Computed values

r²SCAN+rVV10 run on BaSm2ZnO5 (Pnma) finished: cell volume V (36 atoms) = 519.5 Å³
r²SCAN+rVV10 run on TlPrAg2Te3 (R3m) finished: cell volume V (hexagonal axes) = 653.5 Å³, number of atoms in the cell = 21, volume per atom = 31.12 Å³
GGA-PBEsol run on Al1 In2 N6 Sc3 (Cm) finished: volume of the unit cell = 269.2 Å³, number of atoms in the cell = 24
GGA-PBEsol run on perovskite-type YRh₃B finished: unit-cell volume (5 atoms) = 71.45 Å³
GGA-PBE run on Mo1 Re1 (R3̄m) finished: unit-cell volume (hexagonal axes, Z = 3) = 92.76 Å³
GGA-PBEsol run on Au2 Sn1 Te4 Ti1 (Fmm2) finished: cell volume V = 1025 Å³, number of atoms in the cell = 32, volume per atom = 32.02 Å³
r²SCAN+U run on Cr1 Cs1 O4 Sr1 (P2₁/m) finished: volume of the unit cell = 274.0 Å³, number of formula units Z = 2
r²SCAN+D3(BJ)-ATM run on ordered InSe₀.₅S₀.₅ (P3m1) finished: conventional cell volume (8 atoms) = 225.1 Å³
MACE-MPA-0 (machine-learned potential) run on Co2 Ni3 Pd3 (P2/m) finished: cell volume = 102.2 Å³, number of atoms in the cell = 8
r²SCAN run on Co5 Ga4 Mn1 (P4/mmm) finished: conventional cell volume (Z = 1) = 117.0 Å³
HSE run on In6 Mg1 Na8 S16 Ti1 (R3̄m) finished: unit cell volume (hexagonal axes) = 1987 Å³, number of atoms in the cell = 96
r²SCAN+rVV10 run on Bi1 Li1 Se2 (I4₁/amd) finished: cell volume V = 385.0 Å³, number of atoms in the cell = 16, volume per atom = 24.06 Å³